Simulation summary

r²SCAN + spin-orbit coupling run on Zn2TeS (P-4m2) finished: undoped Seebeck coefficient (a, 600 K) = -379 μV/K, undoped Seebeck coefficient (a, 900 K) = -254 μV/K, undoped Seebeck coefficient (c, 600 K) = -762 μV/K, undoped Seebeck coefficient (c, 900 K) = -526 μV/K